Calculated properties

tetragonal Ca<sub>2</sub>Rh<sub>4</sub>AuSb<sub>3</sub> (No. 115)
functional: r²SCAN
G: 25.5 GPa
E: 71.2 GPa
Poisson ratio: 0.39
crystallographic density D<sub>x</sub>: 8.47 g/cm3
bulk modulus of elasticity: 108 GPa
universal elastic anisotropy (A<sub>U</sub>): 0.68

CdCr<sub>2</sub>Se<sub>4</sub> spinel
functional: optB86b-vdW
C<sub>33</sub>: 91.4 GPa
C<sub>44</sub>: 32.5 GPa
C<sub>66</sub>: 32.5 GPa

tetragonal Gd<sub>2</sub>MgGe<sub>2</sub> (No. 127)
functional: r²SCAN
average atomic basin volume of gadolinium from Bader analysis: 20.2 Å³
average atomic basin volume of magnesium from Bader analysis: 12.5 Å³
average atomic basin volume of germanium from Bader analysis: 30.9 Å³

VNiRuRh (Pmmm)
functional: r²SCAN
reflectivity (450 nm): 70 %
reflectivity (550 nm): 72 %
reflectivity (633 nm): 73 %
reflectivity (650 nm): 73 %

MnSn5Se6 (C2/m), (10-1) surface, ending in Se over MnSn5Se4
functional: r²SCAN+rVV10
change in distance of the outermost Se atoms from the slab midplane on relaxation: -0.10 Å

triclinic BiMnIn<sub>2</sub>S<sub>6</sub> (No. 2)
functional: r²SCAN
dE_g/dP: 13.4 meV/GPa
computed hydrostatic deformation potential of the gap (dE_g/dlnV): -0.75 eV
computed logarithmic volume derivative of the minimum direct bandgap: -0.75 eV
logarithmic derivative of the magnetic moment with respect to volume: 0.42
bulk modulus of elasticity: 55.6 GPa

tetragonal U<sub>2</sub>Cu<sub>2</sub>As<sub>3</sub>O (No. 129)
functional: r²SCAN
electric field gradient (EFG) V<sub>zz</sub> at copper nuclei: -1.34 ×10²¹ V/m²
quadrupole asymmetry parameter for copper: 0.40
Cu quadrupolar coupling constant C<sub>Q</sub> (absolute value): 7.12 MHz
Cu NQR frequency ν<sub>NQR</sub> (highest line): 3.66 MHz
electric field gradient (EFG) V<sub>zz</sub> at oxygen nuclei: 0.60 ×10²¹ V/m²
quadrupole asymmetry parameter for oxygen: 0.00

monoclinic Pd<sub>8</sub>Ge<sub>2</sub>Se (No. 12)
functional: r²SCAN
G: 31.7 GPa
E: 88.7 GPa
Poisson ratio: 0.40
crystallographic density D<sub>x</sub>: 10.5 g/cm3
bulk modulus of elasticity: 143 GPa
universal elastic anisotropy (A<sub>U</sub>): 1.5

triclinic Be<sub>13</sub>Si<sub>3</sub>B<sub>6</sub>C<sub>2</sub> (No. 1)
functional: diffusion Monte Carlo on cohesion (with LDA's fixed nodes)
diffusion Monte Carlo cohesive energy: 4.53 eV/atom

Pd4S (P-421c)
functional: HSE
remark: without LO-TO splitting
highest phonon wavenumber at q = 0 (without LO–TO splitting): 344 cm⁻¹

YBiSe3 (R3m)
functional: r²SCAN+rVV10 and r²SCAN
dimensionless Fröhlich coupling strength for electrons: 1.08
electron polaron binding energy: 21 meV
electron effective mass including polaronic renormalisation: 0.43 m0
hole Fröhlich parameter α<sub>h</sub>: 2.09
hole polaron stabilization energy: 41 meV
effective longitudinal optical phonon frequency: 19 meV

BBr3 (P63/m), at 3 GPa
functional: PBEsol+D3
softest optical mode frequency at q = 0 (negative if unstable): 52.55 cm⁻¹

MoS2 on In2Se3-tet
functional: r²SCAN+rVV10 with HSE06 band edges
band offset CBM(top layer) − CBM(bottom layer): -0.177 eV

Ba6TeSe2S3 (C2/m)
functional: r²SCAN+rVV10
electric field gradient (EFG) V<sub>zz</sub> at tellurium nuclei: 1.58 ×10²¹ V/m²
quadrupole asymmetry parameter for tellurium: 0.88
electric field gradient (EFG) V<sub>zz</sub> at selenium nuclei: 1.36 ×10²¹ V/m²
quadrupole asymmetry parameter for selenium: 0.36

tetragonal Pd<sub>12</sub>In<sub>3</sub>Sb (No. 123)
functional: r²SCAN
avg. Bader charge (Pd): -0.27 e
avg. Bader charge (In): 0.85 e
avg. Bader charge (Sb): 0.70 e

tetragonal KIr<sub>2</sub>Ge<sub>2</sub> (No. 139)
functional: r²SCAN
magnetic moment per atom: 0.00 μB/atom